Computed values

Calculations on CCoY in P42/mmc, No. 131 with a learned potential, quasi-harmonic to first order, at constant pressure, on a structure that the potential relaxed and DFT didn't yield a molar heat capacity C_p at room temperature using a machine-learning force field of 60.3 J/(mol K).
With a learned potential, quasi-harmonic to first order, at constant pressure, without any electrons' part, on a structure that the potential relaxed and DFT didn't, we obtain for C40 Si2V in P6422, No. 181 a molar heat capacity C_p at room temperature using a machine-learning force field of 63.3 J/(mol K). Experimentally, it has a heat capacity of 63.45 J/(mol K) (298.15 K).
With a learned potential, quasi-harmonic to first order, at constant pressure, without any electrons' part, on a structure that the potential relaxed and DFT didn't, we obtain for Ga-jadeite (GaNaO6Si2) a molar heat capacity C_p at room temperature using a machine-learning force field of 165 J/(mol K).
With a learned potential, quasi-harmonic to first order, at constant pressure, without any electrons' part, on a structure that the potential relaxed and DFT didn't, we obtain for Sc3Co4Cu in Im-3m a molar heat capacity C_p at room temperature using a machine-learning force field of 188.8 J/(mol K).
Calculations on Ag4Al2Y in I4/mmm, No. 139 with a learned potential, quasi-harmonic to first order, at constant pressure, without any electrons' part, on a structure that the potential relaxed and DFT didn't yield a molar heat capacity C_p at room temperature using a machine-learning force field of 171.5 J/(mol K).
Calculations on Ba2O3Zn in C2/c, No. 15 with a learned potential, quasi-harmonic to first order, at constant pressure, without any electrons' part, on a structure that the potential relaxed and DFT didn't yield a molar heat capacity C_p at room temperature using a machine-learning force field of 133.8 J/(mol K).
Calculations on Tl4In2Se5 in P21/c with a learned potential, quasi-harmonic to first order, at constant pressure, without any electrons' part, on a structure that the potential relaxed and DFT didn't yield a molar heat capacity C_p at room temperature using a machine-learning force field of 277 J/(mol K).
With a learned potential, quasi-harmonic to first order, at constant pressure, without any electrons' part, on a structure that the potential relaxed and DFT didn't, we obtain for MgMnNi4SnGe in F-43m a molar heat capacity C_p at room temperature using a machine-learning force field of 193.6 J/(mol K).
With a learned potential, quasi-harmonic to first order, at constant pressure, without any electrons' part, on a structure that the potential relaxed and DFT didn't, we obtain for Al6TaV3O16 in P-1 a molar heat capacity C_p at room temperature using a machine-learning force field of 442 J/(mol K).